Calculated properties

cesium tin bromide in I4/mcm, tetragonal by HSE => unit cell volume (Z = 4) 795.3 Å³, volume per atom 39.76 Å³
InAl2Sb3 in Cc, monoclinic by GGA-PBEsol => unit cell volume (24 atoms) 739.4 Å³
Na2AgScF6 in Fm-3m, cubic by GGA-PBEsol => unit cell volume (40 atoms) 646.2 Å³
Cd2VO4 in C2/m by GGA-PBEsol => unit cell volume (14 atoms) 182.4 Å³
BaPd2Ge in R-3m, rhombohedral by BEEF-vdW => unit cell volume (hexagonal axes) 292.4 Å³, number of atoms in the cell 12, volume per atom 24.36 Å³
TiCu9 in C2/m by EAM (force field) => unit cell volume 247.4 Å³, number of atoms in the cell 20, volume per atom 12.37 Å³
Hf3ZrS7Se in P3m1, trigonal by PET-OMat-S+D3(BJ) (machine-learned potential) => unit cell volume (12 atoms) 263.0 Å³
InGaAlSe3 in Cm, monoclinic by rev-vdW-DF2 => unit cell volume 637.1 Å³, number of formula units Z 4
double perovskite strontium aluminum niobate by r²SCAN => unit cell volume (40 atoms) 472.6 Å³, volume per atom 11.82 Å³
Ta2SiC in R-3m, rhombohedral by r²SCAN => unit cell volume (hexagonal axes, 12 atoms) 167.9 Å³, volume per atom 13.99 Å³
silicon monosulfide in Cmc21, orthorhombic by HSE06+D3(BJ) => unit cell volume (Z = 4) 170.4 Å³
Ti2GeO2 in P1, triclinic by r²SCAN => unit cell volume 910.5 Å³, number of atoms in the cell 75, volume per atom 12.14 Å³
Ba3Mo2O8 in C2, monoclinic by r2SCAN+U => unit cell volume (Z = 2) 439.4 Å³
rutile tin dioxide in P42/mnm, tetragonal by r²SCAN => unit cell volume 72.87 Å³, number of atoms in the cell 6
NbMo2CN2 in P-6m2, hexagonal by GGA-PBE => unit cell volume (6 atoms) 62.94 Å³
TiVCu in Cmmm, orthorhombic by PET-OMat-S (machine-learned potential) => unit cell volume 168.3 Å³, number of atoms in the cell 12, volume per atom 14.02 Å³
SrMnRhP2 in I-4m2 by r²SCAN => unit cell volume (Z = 2) 184.8 Å³
MgTi4Te8 in R-3m, rhombohedral by r2SCAN+rVV10 => unit cell volume (hexagonal axes, 39 atoms) 1076 Å³, volume per atom 27.59 Å³
cuprous oxide in Fd-3m, cubic by HSE => unit cell volume 602.9 Å³, number of atoms in the cell 24
ScTiTe in Pnma, orthorhombic by r2SCAN+rVV10 => unit cell volume 245.0 Å³, number of atoms in the cell 12, volume per atom 20.42 Å³
MnC6O2N10H8 in Aea2, orthorhombic by r2SCAN+rVV10 => unit cell volume 1014 Å³, number of formula units Z 4
BaAuSi2P3 in P21/m, monoclinic by AM05 => unit cell volume 318.4 Å³, number of formula units Z 2
K5AuP2 in P63/mmc, hexagonal by r²SCAN => unit cell volume (16 atoms) 516.6 Å³
CsRb2Pa3S8 in Cm, monoclinic by r2SCAN+rVV10 => unit cell volume (28 atoms) 941.9 Å³, volume per atom 33.64 Å³